First-principles data

According to GGA-PBE, 2H-SiC in P63mc, #186 has a unit cell volume of 42.21 Å³ and a number of atoms in the cell of 4. At the GGA-PBEsol level, Fe2CoNi in P4/mmm, #123 shows a unit cell volume (4 atoms) of 43.91 Å³. At the GGA-PBE level, Sm4Ni7Ge6 in Im-3m, #229 shows a unit-cell volume (Z = 2) of 574.6 Å³ and a volume per atom of 16.90 Å³. According to HSE, AuCu3-type LaSn3 has a cell volume of 109.9 Å³ and a number of formula units Z of 1. According to r²SCAN, Mg2ZnS3 in Cc has a volume of the unit cell (24 atoms) of 518.9 Å³ and a volume per atom of 21.62 Å³. At the SCAN+rVV10 level, ScGaN2 in R-3m, #166 shows a cell volume V (hexagonal axes, 12 atoms) of 123.9 Å³. At the r²SCAN+rVV10 level, InNb4Te4Se4 in R3m shows a volume of the unit cell (hexagonal axes) of 1030 Å³ and a number of formula units Z of 3. At the HSE level, Mg3ZnSe4 in Amm2 shows a unit-cell volume of 409.0 Å³ and a number of formula units Z of 2. At the GGA-PBEsol level, AgO in I41/a shows a volume of the unit cell of 423.0 Å³, a number of formula units Z of 16 and a volume per atom of 13.22 Å³. According to r²SCAN, MgCdRh8Zn4Sn2 in I4/mmm, #139 has a cell volume V (32 atoms) of 468.2 Å³ and a volume per atom of 14.63 Å³. According to PET-OMat-S (machine-learned potential), AgAlSTe in Cc, #9 has a cell volume of 417.8 Å³, a number of atoms in the cell of 16 and a volume per atom of 26.11 Å³. At the HSE level, Au5InF8 in I-4m2 shows a cell volume V (Z = 2) of 429.6 Å³. At the r²SCAN level, Co6Ga in R-3 shows a unit-cell volume (hexagonal axes) of 235.4 Å³ and a number of formula units Z of 3. At the r²SCAN+rVV10 level, NbIBr3 in Cm, #8 shows a cell volume (Z = 4) of 615.4 Å³ and a volume per atom of 30.77 Å³. According to r²SCAN, Ag2AlGeS4 in I-4, #82 has a volume of the conventional unit cell of 358.2 Å³ and a number of atoms in the cell of 16. According to GGA-PBE, D022 TaAl3 has a unit cell volume of 127.4 Å³ and a number of atoms in the cell of 8.